## GeB2O5 in P21
HSE06 results
conventional cell volume: 318.4 Å³
number of formula units Z: 4

## RuW3Ni2Cu2Al8 in Fmmm, #69
HSE06 results
unit cell volume (64 atoms): 877.0 Å³

## CaPd6Al4 in P-6m2
r2SCAN results
conventional cell volume: 177.9 Å³
number of atoms in the cell: 11

## Cu2IO6 in P21212
r2SCAN results
volume of the unit cell (18 atoms): 190.1 Å³

## SiGe in Pmc21
LDA results
unit cell volume: 247.3 Å³
number of formula units Z: 6

## K2O in Fddd, #70
r2SCAN results
unit cell volume: 515.0 Å³
number of formula units Z: 8

## GaAlSb2 in F-43m, #216
PBEsol results
volume of the unit cell: 1853 Å³
number of formula units Z: 16
volume per atom: 28.95 Å³

## ordered AgIn0.5Ga0.5Se0.5S1.5 in P1, #1
r2SCAN results
unit-cell volume: 190.6 Å³
number of atoms in the cell: 8
volume per atom: 23.83 Å³

## TiReAl in I4mm, #107
PBEsol results
cell volume: 89.52 Å³
number of formula units Z: 2

## NiPd2Pt5 in I4/mmm, #139
r2SCAN results
unit cell volume: 235.7 Å³
number of atoms in the cell: 16

## AgGaSSe in Cc, #9
PET-MAD-S 1.6 (machine-learned potential) results
unit cell volume: 369.4 Å³
number of formula units Z: 4

## MgSnGe2O7 in C2, #5
PBEsol results
volume of the conventional unit cell (Z = 2): 270.8 Å³

## RuCo2NiGe2 in P3m1
HSE06 results
remark: doubtful
volume of the conventional unit cell (Z = 1): 76.47 Å³

## monoclinic CuF2 in P21/c
PBE results
cell volume (Z = 2): 74.40 Å³

## La2NbO4 in I4/m, #87
r2SCAN+rVV10 results
cell volume: 467.6 Å³
number of formula units Z: 4

## AlPS3Se in P1, #1
PET-OMat-S+D3(BJ) (machine-learned potential) results
unit cell volume (Z = 1): 134.7 Å³